Computed values

r2SCAN run on rhombohedral Cr3NiS6 in R-3 finished: bulk modulus B = 70 GPa
rigid-ion Morse (force field) run on ZrSiO4 in I41/amd, +2% biaxial strain in the (110) plane finished: ΔE vs. the undeformed cell = 9.212 meV/atom, average in-plane normal stress (+ tensile, − compressive) = 6.590 GPa
r2SCAN run on HfAg5 in C2/m finished: ħω_p (intraband, unscreened) = 4.76 eV, minimum unscreened plasma energy over polarizations = 4.07 eV, position of the lowest plasmon resonance = 9.47 eV, plasmonic quality factor −ε1/ε2 at 633 nm = 0.01, solar absorptivity of the opaque material = 43 %, fraction of daylight transmitted by a 10-nm-thick film = 34 %
r2SCAN run on rhombohedral CaGa2Mg2Zn2 in R-3m finished: Zn 3d orbital occupancy per atom = 10, occupied Zn 3d band centre relative to EF = -7.68 eV, Ga 4s orbital occupancy per atom = 1.6, occupied Ga 4s band centre relative to EF = -6.68 eV, Ga 4p orbital occupancy per atom = 3.8, occupied Ga 4p band centre relative to EF = -2.42 eV